DFT results

At the r2SCAN level, NbIr on ZnO(000-1) shows an interfacial energy γ of -1.20 J m-2.

According to r2SCAN, the Ga2AsSb(110)–Nb3Ir interface has an interfacial energy γ of 0.87 J m-2.

At the r2SCAN level, the In2AsP(001)–TaNi3 interface shows an interfacial energy γ of 0.63 J m-2.

At the r2SCAN level, the ZnO(0001)–YCo2 interface shows an interfacial energy γ of -4.55 J m-2.